Calculated properties

Sc6Mg5Ga (Cmmm, No. 65) by r2SCAN => mean Bader effective charge QB of Sc 1.02 e, mean Bader effective charge QB of Ga -2.76 e